r²SCAN gives Na5PaS5 (C2/m) an electron effective mass along the b axis of 9.3 m0.
r²SCAN+rVV10 gives Co2MnTe6 (C2/m) a Co-3d N(EF) per eV per Co atom of 0.42, a Mn-3d N(EF) per eV per Mn atom of 0.15, a Te-5s N(EF) per eV per Te atom of 0.006 and a Te-5p N(EF) per eV per Te atom of 0.32.
LDA gives NbSe2Te2W (P3m1) an electronic DOS in a window of about ±0.2 eV centered on the Fermi energy of 0.568 states/eV per atom.
r²SCAN predicts that BiLiPd6 (P4/mmm) has a Pd-4d N(EF) per eV per Pd atom of 0.68, a Bi-6s N(EF) per eV per Bi atom of 0.007 and a Bi-6p N(EF) per eV per Bi atom of 0.17.